r2SCAN with HSE06 band edges predicts that a F substitutional on O (F_O) in BiZnO₃ (R3) (site 9b at 0.03 0.62 0.05, in equilibrium with the phases into which the crystal would decompose) (remark: further charges may be stable) has a defect formation energy E^f for a mid-gap Fermi level of 0.27 eV.